{"formula": "stannite-type GaZn2CuS4", "case": "fluorine substituting for sulfur (F(S))", "xc": "DFT-HSE06", "E(-/+) - E_VBM [eV]": 1.83, "E_CBM - E(-/+) [eV]": 0.80}
{"formula": "Ga2MgGeN4", "sg": "I-42m", "case": "magnesium-site vacancy (V(Mg))", "xc": "r²SCAN with HSE06 band edges", "E(2-/-) - E_VBM [eV]": 1.98, "E_CBM - E(2-/-) [eV]": 1.45}
{"formula": "cubic Sc2O3", "sg": "Ia-3", "case": "N on O's site next to Si on Sc's site", "xc": "DFT-HSE06", "remark": "N_O–Si_Sc(+6) may not be converged; the host may rearrange around N_O–Si_Sc(+6)", "E(5+/6+) - E_VBM [eV]": 0.73, "E_CBM - E(5+/6+) [eV]": 4.97}
{"formula": "wurtzite AlN", "sg": "P63mc", "case": "Hf on Al's site next to interstitial H", "xc": "DFT-HSE06", "remark": "at or just beyond a band edge in HSE06", "E(2-/-) - E_VBM [eV]": 5.91, "E_CBM - E(2-/-) [eV]": -0.31}
{"formula": "monoclinic HfO2", "sg": "P21/c", "case": "N on O's site next to S on O's site", "xc": "PBE0", "remark": "the host may rearrange around N_O–S_O(+3); a level of N_O–S_O may be missing", "E(+/3+) - E_VBM [eV]": 2.17}
{"formula": "GaInCu2Te2Se2", "sg": "C2", "case": "magnesium substituting for copper (Mg(Cu)), site 2b, x/a = 0, y/b = 0.27, z/c = 0.5", "xc": "DFT-HSE06", "E(0/+) - E_VBM [eV]": 0.97, "E_CBM - E(0/+) [eV]": 0.00}
{"formula": "Cd2HgMgS4", "sg": "I-42m", "case": "nitrogen substituting for sulfur (N(S))", "xc": "DD-RSH-CAM", "E(2+/3+) - E_VBM [eV]": 0.58, "E_CBM - E(2+/3+) [eV]": 2.21, "E(+/2+) - E_VBM [eV]": 0.92, "E_CBM - E(+/2+) [eV]": 1.87, "E(-/+) - E_VBM [eV]": 1.33, "E_CBM - E(-/+) [eV]": 1.46}
{"formula": "ordered Hg0.5Cd0.5Te", "sg": "P-4m2", "case": "lithium substituting for cadmium (Li(Cd))", "xc": "r²SCAN+rVV10 with HSE06 band edges", "E(-/0) - E_VBM [eV]": 0.02, "E_CBM - E(-/0) [eV]": 0.70}
{"formula": "La2Zr2O7 (lanthanum zirconium oxide)", "sg": "C2/m", "case": "magnesium substituting for lanthanum (Mg(La))", "xc": "DD-RSH-CAM", "E(-/0) - E_VBM [eV]": 2.34, "E_CBM - E(-/0) [eV]": 4.86}
{"formula": "AlSr3P3", "sg": "Cmce", "case": "strontium self-interstitial (Sr(i))", "xc": "DFT-HSE06", "remark": "further charges may be stable", "E(+/2+) - E_VBM [eV]": 1.65, "E_CBM - E(+/2+) [eV]": 0.14, "E(0/+) - E_VBM [eV]": 1.76, "E_CBM - E(0/+) [eV]": 0.03}
{"formula": "B2AsP", "sg": "P-4m2", "case": "Be on B's site", "xc": "DFT-HSE06", "E(-/0) - E_VBM [eV]": 0.06, "E_CBM - E(-/0) [eV]": 1.75}
{"formula": "Cs3B6H12Se4Br", "sg": "P6_3mc", "case": "nitrogen substituting for selenium (N(Se)), 6c lattice site at (0.23, 0.77, 0.6) in reduced coordinates", "xc": "r²SCAN with HSE06 band edges", "E(-/0) - E_VBM [eV]": 2.33, "E_CBM - E(-/0) [eV]": 3.29}
{"formula": "amorphous La2Si2O7", "case": "Si vacancy, mean over sites", "xc": "DFT-HSE06", "remark": "this method failed its lab check; a learned potential made the glass", "E(3-/2-) - E_VBM [eV]": 3.12, "E_CBM - E(3-/2-) [eV]": 2.71, "E(4-/3-) - E_VBM [eV]": 2.28, "E_CBM - E(4-/3-) [eV]": 3.55, "E(4-/2-) - E_VBM [eV]": 2.70, "E_CBM - E(4-/2-) [eV]": 3.13}
{"formula": "zinc-blende aluminium arsenide", "sg": "F-43m", "case": "tellurium-hydrogen pair (Te(As)–H(i))", "xc": "DFT-HSE06", "remark": "Te_As–H_i(+2) is lower with its parts further apart", "E(0/2+) - E_VBM [eV]": 0.40, "E_CBM - E(0/2+) [eV]": 1.69}
{"formula": "3R-indium(II) selenide", "case": "indium-site vacancy (V(In)), Wyckoff site 3a, x = 0, y = 0, z = 0", "xc": "DFT-HSE06", "remark": "further charges may be stable", "E(-/0) - E_VBM [eV]": 0.04, "E_CBM - E(-/0) [eV]": 1.11}
{"formula": "Hf2Al2Ca2O9", "sg": "Pbcn", "case": "hafnium-on-calcium antisite defect (Hf(Ca))", "xc": "r²SCAN with HSE06 band edges", "E(2-/-) - E_VBM [eV]": 6.58}
{"formula": "Al3ScC3", "sg": "P6_3/mmc", "case": "aluminum-on-carbon antisite defect (Al(C)), 4f position, fractional coordinates 1/3, 2/3, 0.09", "xc": "r²SCAN with HSE06 band edges", "remark": "further charges may be stable", "E(2+/3+) - E_VBM [eV]": 0.33, "E_CBM - E(2+/3+) [eV]": 0.42, "E(+/2+) - E_VBM [eV]": 0.36, "E_CBM - E(+/2+) [eV]": 0.39, "E(0/+) - E_VBM [eV]": 0.41, "E_CBM - E(0/+) [eV]": 0.33}
{"formula": "Cu6BaGe2S8", "sg": "Pbcm", "case": "aluminum substituting for germanium (Al(Ge)), Wyckoff position 4d (0.46, 0.96, 0.25)", "xc": "r²SCAN with HSE06 band edges", "E(-/0) - E_VBM [eV]": 0.09, "E_CBM - E(-/0) [eV]": 2.00}
{"formula": "C12H16CaK2N12O16", "sg": "C2/m", "case": "oxygen-site vacancy (V(O))", "xc": "DD-RSH-CAM", "remark": "further charges may be stable", "E(+/2+) - E_VBM [eV]": 2.53, "E_CBM - E(+/2+) [eV]": 6.25, "E(0/+) - E_VBM [eV]": 2.69, "E_CBM - E(0/+) [eV]": 6.09, "E(-/0) - E_VBM [eV]": 7.58, "E_CBM - E(-/0) [eV]": 1.20}
{"formula": "HgZnTe2", "sg": "P-4m2", "case": "Zn vacancy", "xc": "r²SCAN+rVV10 with HSE06 band edges", "remark": "further charges may be stable", "E(2-/0) - E_VBM [eV]": 0.13, "E_CBM - E(2-/0) [eV]": 0.84}
{"formula": "Zn4P6ON12", "sg": "I-43m", "case": "S on N's site", "xc": "r²SCAN with HSE06 band edges", "remark": "further charges may be stable", "E(-/+) - E_VBM [eV]": 3.79, "E_CBM - E(-/+) [eV]": 0.84}
{"formula": "monoclinic monocalcium gallate", "case": "promethium substituting for calcium (Pm(Ca)), Wyckoff 4e, x = 0.46, y = 0.24, z = 0.15", "xc": "DFT-HSE06", "remark": "4f levels left out", "E(0/+) - E_VBM [eV]": 4.83, "E_CBM - E(0/+) [eV]": 0.05}
{"formula": "non-crystalline O-Zr-Al (18.2 at.% Zr and 18.2 at.% Al, balance O)", "case": "fluorine substituting for oxygen (F(O)), site-to-site average", "xc": "DFT-r2SCAN", "remark": "the same calculation in HSE06 failed its lab check; a learned potential made the glass", "E(0/+) - E_VBM [eV]": 3.56, "E(-/0) - E_VBM [eV]": 3.92, "E(-/+) - E_VBM [eV]": 3.74}
{"formula": "V2SnSrO8", "sg": "C2/c", "case": "lanthanum substituting for strontium (La(Sr))", "xc": "DFT-HSE06", "remark": "further charges may be stable", "E(0/+) - E_VBM [eV]": 3.78, "E_CBM - E(0/+) [eV]": 1.08}